Computed values

[DFT (r2SCAN)] Nb2Ni2Rh (space group P4/mbm): mean Bader charge (Nb) = 1.33 e, mean Bader charge (Ni) = -0.89 e, mean Bader charge (Rh) = -0.86 e
[DFT (r2SCAN)] Sc-Mn-Co compound Sc5MnCo6 (space group Immm): net moment = 0.5 μB per atom
[DFT (r2SCAN)] RbBiSiS4 (space group P21/c): shear modulus = 13 GPa, Young's modulus = 31 GPa
[r²SCAN+rVV10] BaCrC (space group P4/nmm): largest spin moment within a sphere = 1.90 μB
[DFT (r2SCAN)] Co-Pd-Pt compound CoPd2Pt (space group P4mm), (100) facet, terminated by half a plane of PdPt, with CoPd beneath: surface energy = 1.9 J/m²
[DFT (r2SCAN)] KGdP4O12 (space group C2/c): other spins edge below the valence band top = 0.00 eV, other spins edge above the conduction band bottom = 1.16 eV
[DFT (r2SCAN)] Mg2ZrTi (space group P4mm): energy of formation = 0.0 eV per atom
[r²SCAN+rVV10] tetragonal ZnGeP2(110) with a cubic Mg2Ge(110) overlayer: work of separation = 1.40 J/m², shortest distance across = 2.39 Å, interface dipole = -0.89 eV
[r²SCAN+U+rVV10] Cs2TlMnBr6 (cesium thallium manganese bromide) (space group Fm-3m): states at the Fermi level = 0.16 per eV per atom
[r²SCAN+U+rVV10] V3(PO4)4 (space group C2/c): energy above hull = 123 meV/atom, density = 2.81 g/cm³
[r²SCAN+U] NiTi2O5 (nickel titanium oxide) (space group C2/c), temp. 600 K: lattice thermal conductivity (a) = 4.4 W/(m K), lattice thermal conductivity (b) = 4.3 W/(m K), lattice thermal conductivity (c) = 5.0 W/(m K)
[r²SCAN+rVV10+SOC] Ta3Ti2WRu6 (space group Imm2): density of states within about 0.4 eV of the Fermi level = 0.582 states/eV per atom
[DFT (r2SCAN)] La2IrPt3Si4 (lanthanum iridium platinum silicide) (space group P-4m2): mean Bader basin volume (La) = 19.7 Å³, mean Bader basin volume (Ir) = 22.0 Å³, mean Bader basin volume (Pt) = 23.2 Å³, mean Bader basin volume (Si) = 12.2 Å³
[DFT (r2SCAN)] Y3PtAl3Si2 (space group P-62m): mean Bader basin volume (Y) = 15.5 Å³, mean Bader basin volume (Pt) = 35.8 Å³, mean Bader basin volume (Al) = 10.7 Å³, mean Bader basin volume (Si) = 29.9 Å³
[DFT (r2SCAN)] ZrW2TaC4 (zirconium tungsten tantalum carbide) (space group C2/m): mean distance from the Zr site to its 6 nearest neighbours = 2.282 Å
[r²SCAN+rVV10] KMnZrSe3 (potassium manganese zirconium selenide) (space group Cmcm): mean Bader charge (K) = 0.82 e, mean Bader charge (Mn) = 0.91 e, mean Bader charge (Zr) = 1.86 e, mean Bader charge (Se) = -1.20 e